We ran DFT (PBEsol) on Ba2ZrTiO6 (P4/mmm) and found that its cell volume V (10 atoms) is 136.4 Å³.

When Y2MnS4 (#227) is calculated with DFT (PBEsol), the volume of the unit cell (56 atoms) is 1305 Å³ and the volume per atom is 23.30 Å³.